Calculated properties

Task: estimate the DFT-r2SCAN result for CrSe₄Sn₂ (space group Pbam, No. 55).
Answer: spontaneous magnetization 0.17 T and spin polarization P at the Fermi energy 30 %

Q: What does r2SCAN+U give for AgCuF₈Ni₂ (space group Cmmm, No. 65)?
A: The spontaneous magnetization is 0.16 T.

Task: estimate the DFT-r2SCAN result for Cu₄MgZr₃ (space group I4/mmm, No. 139).
Answer: spontaneous magnetization 0.14 T and spin polarization P at the Fermi energy 10 %

Task: estimate the DFT-r2SCAN result for Ce₅NaS₈ (space group I4̄, No. 82).
Answer: spontaneous magnetization 0.11 T

Task: estimate the DFT-r2SCAN result for Co₂Ga₂Mn₂NiPt (space group P4̄m2, No. 115).
Answer: spontaneous magnetization 1.18 T and spin polarization P at the Fermi energy 55 %

Task: estimate the DFT-r2SCAN result for Al₃La₃Si (space group Imm2, No. 44).
Answer: spontaneous magnetization 0.070 T and spin polarization P at the Fermi energy 35 %

Q: What does r2SCAN+U give for CaMn₂O₆Y (space group Pmn2₁, No. 31)?
A: The spontaneous magnetization is 0.76 T and the spin polarization P at the Fermi energy is 100 %.

Q: What does r2SCAN+U give for AcNbVO6 (space group C2)?
A: The spontaneous magnetization is 0.093 T.

Task: estimate the r2SCAN+U result for Li2PuO4 (space group Pnma).
Answer: spontaneous magnetization 0.29 T

Q: What does r2SCAN+U give for F₅MoZn (space group P2₁/c, No. 14)?
A: The spontaneous magnetization is 0.37 T.

Q: What does r2SCAN+U give for KMnGa₂(PO₄)₃·2H₂O (space group C2/c, No. 15)?
A: The spontaneous magnetization is 0.20 T.

Task: estimate the DFT-r2SCAN result for KEuMo2O8 (space group P-1).
Answer: spontaneous magnetization 0.40 T

Q: What does r2SCAN+U+rVV10 give for Cl₆KVY (space group P3̄1c, No. 163)?
A: The spontaneous magnetization is 0.14 T.

Q: What does DFT-r2SCAN give for Fe2Ni8Ge (space group C2/m)?
A: The spontaneous magnetization is 1.01 T and the spin polarization P at the Fermi energy is -49 %.

Task: estimate the DFT-r2SCAN result for Ni₂Pd₆Zn (space group Fmmm, No. 69).
Answer: spontaneous magnetization 0.29 T and spin polarization P at the Fermi energy -64 %

Q: What does r2SCAN+U give for F₁₀NaTi₃ (space group Fdd2, No. 43)?
A: The spontaneous magnetization is 0.17 T.